Calculations on the Ni-Zn compound Ni2Zn3 (R-3m) with r2SCAN meta-GGA yield a theoretical E_gap of 0.00 eV.
Calculations on a carbon dopant on an oxygen site in copper niobium oxide CuNbO3 (C2/m) (4i position, fractional coordinates 0.13, 0, 0.44) with HSE06 hybrid DFT yield a (4+/3+) defect level above the top of the valence band of 0.63 eV, a (4+/3+) defect level below the bottom of the conduction band of 1.58 eV, a (3+/2+) defect level above the top of the valence band of 0.83 eV and a (3+/2+) defect level below the bottom of the conduction band of 1.37 eV.
With HSE06 hybrid DFT, we obtain for Cu2CdSiSe2S2 (C2) a theoretical smallest direct band-gap energy Eg,dir of 1.88 eV.
Calculations on Hf2TaNbSi2 (Immm) with PET-OMat-S (machine-learned potential) yield a volume of 18.0 Å³/atom.
Calculations on the titanium antimonide Ti5Sb (Cmmm) with r2SCAN+SOC yield a volume of 17.7 Å³/atom.
Calculations on the La-Mg-Ir-Cu compound La2Mg4IrCu (Amm2) with r2SCAN meta-GGA yield a bulk modulus B0 of 58 GPa.
With r2SCAN + spin-orbit coupling, we obtain for the palladium tin sulfide PdSnS (P213) a SOC-induced valence-band spin splitting of 68 meV and an energy separation of the spin-split conduction bands of 12 meV.
Calculations on the Er-Rh-Pb compound ErRhPb (P-62m) with r2SCAN meta-GGA yield a volume of 21.3 Å³/atom.